Computed values

When Li5In4 (P-3m1) is calculated with DFT (r2SCAN), the bulk modulus is 36 GPa.

We ran DFT (r2SCAN) on La7Pt16 (I-42m, #121) and found that its computed band gap with spin-orbit coupling is 0.00 eV.

When R3m GeTe(11-20) on I4/mcm Ba3SiO5(112) is calculated with r2SCAN+rVV10 with HSE06 band edges, the valence offset (film less substrate) is 0.77 eV and the conduction offset (film less substrate) is -3.46 eV.

We ran hybrid DFT (HSE06) on Al on Si's site in Sr3Ta6Si4O26 (P-62m) (remark: further charges may be stable) and found that its transition level above valence band (0/-1) is 0.97 eV and its transition level below conduction band (0/-1) is 3.74 eV.

We ran hybrid DFT (HSE06) on C on O's site in amorphous In2O3 (mean over sites) (remark: this method failed its lab check; a learned potential made the glass; only 3 of 6 sites gave a value; often metastable) and found that its transition level above valence band (0/-1) is 3.26 eV, its transition level below conduction band (0/-1) is -1.18 eV, its transition level above valence band (0/-2) is 2.87 eV and its transition level below conduction band (0/-2) is -0.80 eV.

We ran DFT (r2SCAN) on a (211)-oriented Fe5Al8 surface (I-43m, #217) (outermost layer Fe2Al2, subsurface Al) and found that its work function is 4.11 eV.

We ran Boltzmann equation in PET-MAD, on a structure that the potential relaxed and DFT didn't on Ac2O3 (Ia-3, #206) (temperature: 300) and found that its share of the lattice thermal conductivity that is tunnelling between modes at 300 K by the Boltzmann equation in a learned potential is 13.26 %, its share of the heat-carrying phonons' scattering that is by four-phonon collisions at 300 K by the Boltzmann equation in a learned potential is 3.3 %, its free path beyond which half of the heat is carried at 300 K by the Boltzmann equation in a learned potential is 87.8 nm, its lattice thermal conductivity along a at 300 K by the Boltzmann equation in a learned potential is 4.59 W/(m K), its lattice thermal conductivity along b at 300 K by the Boltzmann equation in a learned potential is 4.59 W/(m K) and its lattice thermal conductivity along c at 300 K by the Boltzmann equation in a learned potential is 4.59 W/(m K).

When TiWAs2 (Pmc21) is calculated with PET-OMat-S (machine-learned potential), the shear modulus (Hill average) is 82.81 GPa, the Young's modulus (Hill average) is 208.0 GPa, the Poisson's ratio (Hill average) is 0.256, the longitudinal speed of sound in a polycrystal is 5.187 km/s, the transverse speed of sound in a polycrystal is 2.971 km/s and the elastic Debye temperature is 383.1 K.

We ran DFT (r2SCAN) on interstitial He in KTi6Ru6Al2Bi2 (Pmm2) and found that its binding energy of one added He atom is -0.56 eV, its volume that one added He atom takes up is 16.1 Å³ and its change of the cell's net moment with one He atom added is 0.00 μB.

We ran DFT (PBEsol) on CaV2O6 (C2/m, #12) (-4.5% biaxial strain in the (001) plane) and found that its lowest optical phonon at the zone centre (negative if imaginary) is 110.7 cm⁻¹, its mean electronic relative permittivity is 3.999 and its long-wavelength refractive index (mean over directions) is 2.000.

When FeCo4Al (P3m1, #156) is calculated with DFT (r2SCAN), the shear modulus is 106 GPa and the Young's modulus is 267 GPa.

When a (110)-oriented rocksalt MgS surface (outermost layer a half layer of MgS, subsurface MgS) is calculated with DFT (r2SCAN), the outer atoms move out from slab middle (Mg) is -0.33 Å and the outer atoms move out from slab middle (S) is -0.02 Å.